Calculations on rutile chromium dioxide with PW91 yield a net magnetic moment per f.u. of 2.00 μB.

Calculations on Sr3Fe2O8 in C2/m with r²SCAN yield a magnetic moment per formula unit of 0.00 μB.